Calculated properties

Formula, Symmetry, Method, Volume of the conventional unit cell [Å³], Number of atoms in the cell, Volume per atom [Å³]
In3AlSb3As, Pmmm, LDA, 199.6, 8, 24.95